Calculated properties

dilithium telluride (Pnma, orthorhombic), antimony replacing tellurium by the study of a defect in HSE06 (on r2SCAN+rVV10's structures) -> defect's donor level by HSE06, below the conduction-band bottom 2.44 eV, defect's acceptor level by HSE06, above the valence-band top 0.71 eV, defect's deepest level by HSE06, from the nearer band edge 0.71 eV